First-principles data

Sr2In3 (space group #43) by DFT-r2SCAN → formation energy relative to the convex hull 46 meV/atom, atomisation energy per atom 2.71 eV atom⁻¹, DOS at the Fermi level 0.44 per eV per atom, band-structure Sommerfeld coefficient γ_band 5.15 mJ/(mol K²), density ρ 5.39 g/cc
TiGeSi (space group #63) by DFT-r2SCAN → formation energy relative to the convex hull 56 meV/atom, atomisation energy per atom 4.89 eV atom⁻¹, DOS at the Fermi level 0.23 per eV per atom, band-structure Sommerfeld coefficient γ_band 1.62 mJ/(mol K²), density ρ 5.43 g/cc
CaRhSb2 (space group P4/nmm) by DFT-r2SCAN → formation energy relative to the convex hull 71 meV/atom, atomisation energy per atom 3.91 eV atom⁻¹, DOS at the Fermi level 0.56 per eV per atom, band-structure Sommerfeld coefficient γ_band 5.32 mJ/(mol K²), density ρ 6.63 g/cc, DFT+SOC formation energy -0.750 eV atom⁻¹
MoNi4Pt3 (space group #139) by DFT-r2SCAN → formation energy relative to the convex hull 84 meV/atom, atomisation energy per atom 5.27 eV atom⁻¹, DOS at the Fermi level 0.93 per eV per atom, band-structure Sommerfeld coefficient γ_band 17.44 mJ/(mol K²), density ρ 14.72 g/cc, DFT+SOC formation energy -0.102 eV atom⁻¹
Sc2Ni (space group #189) by DFT-r2SCAN → formation energy relative to the convex hull 43 meV/atom, atomisation energy per atom 4.53 eV atom⁻¹, DOS at the Fermi level 1.13 per eV per atom, band-structure Sommerfeld coefficient γ_band 7.95 mJ/(mol K²), density ρ 4.38 g/cc [experiment: Sc2Ni (fcc, Fd-3m): Sommerfeld coefficient = 14.4 mJ/(mol K²)]
Fe2Co3Ge (space group #164) by DFT-r2SCAN → formation energy relative to the convex hull 5 meV/atom, atomisation energy per atom 4.77 eV atom⁻¹, DOS at the Fermi level 0.17 per eV per atom, band-structure Sommerfeld coefficient γ_band 2.40 mJ/(mol K²), density ρ 8.62 g/cc
Ca2AgNiN2 (space group #47) by DFT-r2SCAN → formation energy relative to the convex hull 127 meV/atom, atomisation energy per atom 4.13 eV atom⁻¹, DOS at the Fermi level 0.21 per eV per atom, band-structure Sommerfeld coefficient γ_band 2.94 mJ/(mol K²), density ρ 4.76 g/cc
Zr4FeNiAs2 (space group #6) by DFT-r2SCAN → formation energy relative to the convex hull 67 meV/atom, atomisation energy per atom 5.54 eV atom⁻¹, DOS at the Fermi level 0.56 per eV per atom, band-structure Sommerfeld coefficient γ_band 10.56 mJ/(mol K²), density ρ 7.31 g/cc
La3Ni4As4 (space group #71) by DFT-r2SCAN → formation energy relative to the convex hull 47 meV/atom, atomisation energy per atom 4.85 eV atom⁻¹, DOS at the Fermi level 0.44 per eV per atom, band-structure Sommerfeld coefficient γ_band 11.4 mJ/(mol K²), density ρ 7.57 g/cc
Y6As5Se (space group #12) by DFT-r2SCAN → formation energy relative to the convex hull 0.0 meV/atom, atomisation energy per atom 5.37 eV atom⁻¹, DOS at the Fermi level 0.17 per eV per atom, band-structure Sommerfeld coefficient γ_band 4.7 mJ/(mol K²), density ρ 5.56 g/cc
dicobalt arsenide (Co2As) (space group #38) by DFT-r2SCAN → formation energy relative to the convex hull 136 meV/atom, atomisation energy per atom 4.11 eV atom⁻¹, DOS at the Fermi level 0.60 per eV per atom, band-structure Sommerfeld coefficient γ_band 4.26 mJ/(mol K²), density ρ 8.81 g/cc [experiment: Co2As (phase not stated): density = 8.28 g/cm³]
UPt2Ge2 (space group #129) by DFT-r2SCAN → formation energy relative to the convex hull 12 meV/atom, atomisation energy per atom 5.67 eV atom⁻¹, DOS at the Fermi level 0.45 per eV per atom, band-structure Sommerfeld coefficient γ_band 5.35 mJ/(mol K²), density ρ 13.68 g/cc, DFT+SOC formation energy -0.726 eV atom⁻¹ [experiment: Sommerfeld coefficient = 14 mJ/(mol K²) (CaBe2Ge2 type, low-temperature C/T, below 2 K or extrapolated to 0 K)]
Li3Hg2Tl (space group #123) by DFT-r2SCAN → formation energy relative to the convex hull 0.0 meV/atom, atomisation energy per atom 1.63 eV atom⁻¹, DOS at the Fermi level 0.29 per eV per atom, band-structure Sommerfeld coefficient γ_band 4.14 mJ/(mol K²), density ρ 9.24 g/cc, DFT+SOC formation energy -0.372 eV atom⁻¹
Li4V2(HPO4)3(PO4) (space group #1) by r²SCAN+U → formation energy relative to the convex hull 23 meV/atom, DOS at the Fermi level 0.30 per eV per atom, band-structure Sommerfeld coefficient γ_band 20.9 mJ/(mol K²), density ρ 2.90 g/cc
Sr2Pd3AgSb4 (space group #115) by DFT-r2SCAN → formation energy relative to the convex hull 13 meV/atom, atomisation energy per atom 3.65 eV atom⁻¹, DOS at the Fermi level 0.38 per eV per atom, band-structure Sommerfeld coefficient γ_band 8.9 mJ/(mol K²), density ρ 7.53 g/cc, DFT+SOC formation energy -0.747 eV atom⁻¹
GdOsB4 (space group #55) by DFT-r2SCAN → formation energy relative to the convex hull 0.0 meV/atom, atomisation energy per atom 6.75 eV atom⁻¹, DOS at the Fermi level 0.14 per eV per atom, band-structure Sommerfeld coefficient γ_band 1.92 mJ/(mol K²), density ρ 10.45 g/cc, DFT+SOC formation energy -0.593 eV atom⁻¹